We ran PBEsol on Zr₂LiS₄ (space group C2/m) and found that its cell volume V (Z = 2) is 274.8 Å³.